First-principles data

With r2SCAN+U, we obtain for orthorhombic Cr2UTcO8 (space group Cmmm) a chromium 3d occupation number per atom of 4.0, a normalized first moment of the occupied Cr 3d projected density of states about the VBM of -3.56 eV, a uranium 6d occupation number per atom of 1.6, a normalized first moment of the occupied U 6d projected density of states about the VBM of -5.90 eV, a uranium 5f occupation number per atom of 2.4 and a normalized first moment of the occupied U 5f projected density of states about the VBM of -3.77 eV.

Calculations on C8H20N22O6 (space group P-1) with r2SCAN+rVV10 yield a carbon 2p occupation number per atom of 2.3, a normalized first moment of the occupied C 2p projected density of states about the VBM of -6.18 eV, a hydrogen 1s occupation number per atom of 0.5, a normalized first moment of the occupied H 1s projected density of states about the VBM of -6.98 eV, an oxygen 2p occupation number per atom of 4.7 and a normalized first moment of the occupied O 2p projected density of states about the VBM of -3.73 eV.

Calculations on orthorhombic Ba6NiAu2 (space group Pnnm) with r²SCAN yield a barium 5p occupation number per atom of 6.0, a centre of gravity of the occupied Ba 5p states with respect to the Fermi energy of -14.47 eV, a nickel 3d occupation number per atom of 9.2, a centre of gravity of the occupied Ni 3d states with respect to the Fermi energy of -1.47 eV, a gold 5d occupation number per atom of 9.8 and a centre of gravity of the occupied Au 5d states with respect to the Fermi energy of -4.85 eV.

Calculations on rhombohedral KHI (space group R3m) with r2SCAN+rVV10 yield a potassium 3p occupation number per atom of 6.0, a normalized first moment of the occupied K 3p projected density of states about the VBM of -12.41 eV, a hydrogen 1s occupation number per atom of 1.0, a normalized first moment of the occupied H 1s projected density of states about the VBM of -5.77 eV, an iodine 5p occupation number per atom of 5.7 and a normalized first moment of the occupied I 5p projected density of states about the VBM of -0.58 eV.

Calculations on TlNdS2 (space group R-3m) with r2SCAN+rVV10 yield a thallium 6s occupation number per atom of 1.9, a normalized first moment of the occupied Tl 6s projected density of states about the VBM of -4.46 eV, a thallium 6p occupation number per atom of 0.9, a neodymium 5d occupation number per atom of 1.8, a sulfur 3p occupation number per atom of 4.7 and a normalized first moment of the occupied S 3p projected density of states about the VBM of -2.40 eV.

With r2SCAN+U, we obtain for tetragonal LiMnVF6 (space group P4_2nm) a manganese 3d occupation number per atom of 5.1, a normalized first moment of the occupied Mn 3d projected density of states about the VBM of -1.99 eV, a vanadium 3d occupation number per atom of 2.9, a normalized first moment of the occupied V 3d projected density of states about the VBM of -2.31 eV, a fluorine 2p occupation number per atom of 5.7 and a normalized first moment of the occupied F 2p projected density of states about the VBM of -4.80 eV.

With r²SCAN, we obtain for tetragonal La4Ga (space group P-42_1c) a gallium 4p occupation number per atom of 2.1 and a centre of gravity of the occupied Ga 4p states with respect to the Fermi energy of -1.24 eV.

With r²SCAN, we obtain for monoclinic Y2Mg3Ru2 (space group C2/m) an yttrium 4d occupation number per atom of 2.1, a centre of gravity of the occupied Y 4d states with respect to the Fermi energy of -1.88 eV, a ruthenium 4d occupation number per atom of 7.7 and a centre of gravity of the occupied Ru 4d states with respect to the Fermi energy of -1.98 eV.

Calculations on tetragonal VCuSi2 (space group P4/nmm) with r²SCAN yield a vanadium 3d occupation number per atom of 4.3, a centre of gravity of the occupied V 3d states with respect to the Fermi energy of -2.04 eV, a copper 3d occupation number per atom of 9.7, a centre of gravity of the occupied Cu 3d states with respect to the Fermi energy of -4.01 eV, a silicon 3p occupation number per atom of 2.9 and a centre of gravity of the occupied Si 3p states with respect to the Fermi energy of -4.52 eV.

Calculations on orthorhombic Mn5Rh6Zn (space group Immm) with r²SCAN yield a manganese 3d occupation number per atom of 5.5, a centre of gravity of the occupied Mn 3d states with respect to the Fermi energy of -2.81 eV, a rhodium 4d occupation number per atom of 8.5, a centre of gravity of the occupied Rh 4d states with respect to the Fermi energy of -2.54 eV, a zinc 3d occupation number per atom of 10 and a centre of gravity of the occupied Zn 3d states with respect to the Fermi energy of -6.85 eV.

With r2SCAN+rVV10, we obtain for sulvanite Cu3NbTe4 (space group P-43m) a tellurium 5p occupation number per atom of 4.4 and a normalized first moment of the occupied Te 5p projected density of states about the VBM of -2.94 eV.

With r²SCAN, we obtain for monoclinic K3La2YO6 (space group C2/m) an yttrium 4d occupation number per atom of 1.2, a normalized first moment of the occupied Y 4d projected density of states about the VBM of -1.40 eV, an oxygen 2p occupation number per atom of 5.0 and a normalized first moment of the occupied O 2p projected density of states about the VBM of -0.97 eV.

With r²SCAN, we obtain for rhombohedral CoNi2PdAl4 (space group R-3m) an aluminum 3p occupation number per atom of 2.3 and a centre of gravity of the occupied Al 3p states with respect to the Fermi energy of -4.45 eV.

Calculations on tetragonal ScCu8 (space group I4/mmm) with r²SCAN yield a scandium 3d occupation number per atom of 2.0, a centre of gravity of the occupied Sc 3d states with respect to the Fermi energy of -2.90 eV, a copper 3d occupation number per atom of 9.8 and a centre of gravity of the occupied Cu 3d states with respect to the Fermi energy of -3.26 eV.

With r²SCAN, we obtain for LaY2Cu2Al7 (space group R-3m) a lanthanum 5d occupation number per atom of 2.4, a centre of gravity of the occupied La 5d states with respect to the Fermi energy of -2.29 eV, a lanthanum 4f occupation number per atom of 0.2, a centre of gravity of the occupied La 4f states with respect to the Fermi energy of -1.81 eV, an yttrium 4d occupation number per atom of 2.2 and a centre of gravity of the occupied Y 4d states with respect to the Fermi energy of -1.79 eV.

With r2SCAN+rVV10, we obtain for monoclinic TlAsO2 (space group Cc) a thallium 6s occupation number per atom of 1.7, a normalized first moment of the occupied Tl 6s projected density of states about the VBM of -3.11 eV, a thallium 6p occupation number per atom of 0.8, a normalized first moment of the occupied Tl 6p projected density of states about the VBM of -2.92 eV, an arsenic 4s occupation number per atom of 1.3 and a normalized first moment of the occupied As 4s projected density of states about the VBM of -7.18 eV.

Calculations on monoclinic Sr2YMn2O7 (space group P2_1/m) with r2SCAN+U yield an yttrium 4d occupation number per atom of 1.2, a centre of gravity of the occupied Y 4d states with respect to the Fermi energy of -3.80 eV, a manganese 3d occupation number per atom of 4.9, a centre of gravity of the occupied Mn 3d states with respect to the Fermi energy of -4.60 eV, an oxygen 2p occupation number per atom of 5.1 and a centre of gravity of the occupied O 2p states with respect to the Fermi energy of -3.52 eV.

Calculations on monoclinic LaCeRu2Sn2 (space group Cm) with r²SCAN yield a cerium 4f occupation number per atom of 1.1, a centre of gravity of the occupied Ce 4f states with respect to the Fermi energy of -1.52 eV, a ruthenium 4d occupation number per atom of 7.4, a centre of gravity of the occupied Ru 4d states with respect to the Fermi energy of -2.37 eV, a tin 5s occupation number per atom of 1.3 and a centre of gravity of the occupied Sn 5s states with respect to the Fermi energy of -7.78 eV.

With r²SCAN, we obtain for monoclinic Au4Sn2Sb (space group P2_1/m) an antimony 5s occupation number per atom of 1.8, a centre of gravity of the occupied Sb 5s states with respect to the Fermi energy of -9.31 eV, an antimony 5p occupation number per atom of 3.2 and a centre of gravity of the occupied Sb 5p states with respect to the Fermi energy of -3.52 eV.

Calculations on monoclinic MgSnSiO5 (space group C2/c) with r²SCAN yield a tin 5s occupation number per atom of 0.6, a normalized first moment of the occupied Sn 5s projected density of states about the VBM of -6.94 eV, a tin 5p occupation number per atom of 0.9, a normalized first moment of the occupied Sn 5p projected density of states about the VBM of -4.35 eV, a silicon 3p occupation number per atom of 0.9 and a normalized first moment of the occupied Si 3p projected density of states about the VBM of -4.34 eV.

Calculations on tetragonal Ca2Zn4SnGe3 (space group P-4m2) with r²SCAN yield a germanium 4s occupation number per atom of 1.7, a centre of gravity of the occupied Ge 4s states with respect to the Fermi energy of -8.95 eV, a germanium 4p occupation number per atom of 4.0 and a centre of gravity of the occupied Ge 4p states with respect to the Fermi energy of -3.23 eV.

With r²SCAN, we obtain for tetragonal La2Ag3AuGa4 (space group P-4m2) a gold 5d occupation number per atom of 9.5, a centre of gravity of the occupied Au 5d states with respect to the Fermi energy of -4.86 eV, a gallium 4s occupation number per atom of 1.3, a centre of gravity of the occupied Ga 4s states with respect to the Fermi energy of -6.36 eV, a gallium 4p occupation number per atom of 2.4 and a centre of gravity of the occupied Ga 4p states with respect to the Fermi energy of -2.53 eV.

Calculations on triclinic C15H14InNOS (space group P-1) with r2SCAN+rVV10 yield a sulfur 3p occupation number per atom of 3.8 and a normalized first moment of the occupied S 3p projected density of states about the VBM of -3.95 eV.

Calculations on orthorhombic La5CoGe2 (space group Pbam) with r²SCAN yield a lanthanum 5d occupation number per atom of 2.2, a centre of gravity of the occupied La 5d states with respect to the Fermi energy of -1.61 eV, a lanthanum 4f occupation number per atom of 0.2, a centre of gravity of the occupied La 4f states with respect to the Fermi energy of -1.27 eV, a cobalt 3d occupation number per atom of 7.9 and a centre of gravity of the occupied Co 3d states with respect to the Fermi energy of -1.82 eV.

Calculations on tetragonal MnPt2Zn (space group I4/mmm) with r²SCAN yield a manganese 3d occupation number per atom of 5.5, a centre of gravity of the occupied Mn 3d states with respect to the Fermi energy of -3.34 eV, a platinum 5d occupation number per atom of 9.2, a centre of gravity of the occupied Pt 5d states with respect to the Fermi energy of -3.66 eV, a zinc 3d occupation number per atom of 10 and a centre of gravity of the occupied Zn 3d states with respect to the Fermi energy of -7.55 eV.

With r2SCAN+rVV10, we obtain for monoclinic Ba6IrO2 (space group C2/m) a barium 5p occupation number per atom of 5.9, a centre of gravity of the occupied Ba 5p states with respect to the Fermi energy of -13.87 eV, an iridium 5d occupation number per atom of 8.9, a centre of gravity of the occupied Ir 5d states with respect to the Fermi energy of -1.69 eV, an oxygen 2p occupation number per atom of 5.3 and a centre of gravity of the occupied O 2p states with respect to the Fermi energy of -3.47 eV.

With r²SCAN, we obtain for orthorhombic Zr5Al (space group Cmmm) a zirconium 4d occupation number per atom of 3.1, a centre of gravity of the occupied Zr 4d states with respect to the Fermi energy of -1.44 eV, an aluminum 3p occupation number per atom of 2.5 and a centre of gravity of the occupied Al 3p states with respect to the Fermi energy of -2.18 eV.

Calculations on rhombohedral Ga2Hf5N3 (space group R-3m) with r²SCAN yield a gallium 4s occupation number per atom of 1.1, a centre of gravity of the occupied Ga 4s states with respect to the Fermi energy of -6.44 eV, a gallium 4p occupation number per atom of 2.2, a centre of gravity of the occupied Ga 4p states with respect to the Fermi energy of -2.82 eV, a hafnium 5d occupation number per atom of 2.7 and a centre of gravity of the occupied Hf 5d states with respect to the Fermi energy of -3.35 eV.

With r²SCAN, we obtain for tetragonal TaFeCo2 (space group P4/mmm) a tantalum 5d occupation number per atom of 4.1, a centre of gravity of the occupied Ta 5d states with respect to the Fermi energy of -3.35 eV, an iron 3d occupation number per atom of 6.7, a centre of gravity of the occupied Fe 3d states with respect to the Fermi energy of -2.66 eV, a cobalt 3d occupation number per atom of 7.9 and a centre of gravity of the occupied Co 3d states with respect to the Fermi energy of -2.03 eV.

Calculations on triclinic Ca2MnSbO6 (space group P-1) with r2SCAN+U yield an oxygen 2p occupation number per atom of 5.2 and a normalized first moment of the occupied O 2p projected density of states about the VBM of -2.67 eV.

Calculations on orthorhombic Rb2ZrSeS2 (space group Cmcm) with r2SCAN+rVV10 yield a rubidium 4p occupation number per atom of 6.0, a normalized first moment of the occupied Rb 4p projected density of states about the VBM of -10.50 eV, a zirconium 4d occupation number per atom of 2.7, a selenium 4p occupation number per atom of 4.9, a normalized first moment of the occupied Se 4p projected density of states about the VBM of -1.12 eV and a sulfur 3p occupation number per atom of 4.9.

With r²SCAN, we obtain for Sc3Ti2NbN6 (space group C2/m) a scandium 3d occupation number per atom of 1.5, a centre of gravity of the occupied Sc 3d states with respect to the Fermi energy of -4.20 eV, a titanium 3d occupation number per atom of 2.4, a centre of gravity of the occupied Ti 3d states with respect to the Fermi energy of -3.89 eV, a niobium 4d occupation number per atom of 3.3 and a centre of gravity of the occupied Nb 4d states with respect to the Fermi energy of -4.32 eV.